First-principles data

Within SevenNet-l3i5 (machine-learned potential), PbTiO2S (P4mm) is found to have a volume of the conventional unit cell of 85.95 Å³ and a number of atoms in the cell of 5. La2MnN2 (I4/mmm) was studied in r2SCAN meta-GGA, where its unit cell volume equals 180.5 Å³ and its number of formula units Z equals 2. bromellite (BeO) was studied in DFT (PBEsol), where its unit-cell volume equals 27.56 Å³ and its number of atoms in the cell equals 4. Within r2SCAN meta-GGA, CdHgZn2Se4 (P-42m) is found to have a cell volume V (8 atoms) of 206.2 Å³. Within GAM, CsLiS2 (Imm2) is found to have a unit cell volume of 303.3 Å³, a number of atoms in the cell of 8 and a volume per atom of 37.91 Å³. Within revTPSS, PdAsSe (P213) is found to have a unit cell volume (Z = 4) of 226.9 Å³. BiSbSTe2 (Cm) was studied in PBE+D3(BJ), where its volume of the conventional unit cell (Z = 2) equals 296.7 Å³ and its volume per atom equals 29.67 Å³. Pd5Ag (C2/m) was studied in r2SCAN meta-GGA, where its unit-cell volume (Z = 2) equals 183.4 Å³ and its volume per atom equals 15.28 Å³. Within r²SCAN0, Na2CaMgF6 (R3) is found to have a unit cell volume (hexagonal axes, 30 atoms) of 384.9 Å³. Within r2SCAN meta-GGA, ε-Fe3C is found to have a unit cell volume of 81.36 Å³ and a number of formula units Z of 2. Within r²SCAN+rVV10, Ti2Nb2Ru (R-3m) is found to have a unit cell volume (hexagonal axes) of 244.3 Å³ and a number of atoms in the cell of 15. Within DFT (PBEsol), Li2HfBr2I4 (C2/m) is found to have a unit cell volume (18 atoms) of 638.6 Å³. Within MACE-MPA-0 (machine-learned potential), double perovskite Ca3WO6 is found to have a conventional cell volume of 267.5 Å³ and a number of formula units Z of 2. K2BaMo2O8 (R-3m) was studied in r²SCAN-L, where its unit cell volume (hexagonal axes) equals 664.1 Å³, its number of atoms in the cell equals 39 and its volume per atom equals 17.03 Å³. MgCd2ZnO4 (Pm) was studied in MACE-MPA-0 (machine-learned potential), where its cell volume equals 115.9 Å³ and its number of atoms in the cell equals 8. Within r²SCAN+rVV10, Ta3Co2B3Te (C2/m) is found to have a volume of the conventional unit cell of 476.6 Å³, a number of atoms in the cell of 36 and a volume per atom of 13.24 Å³.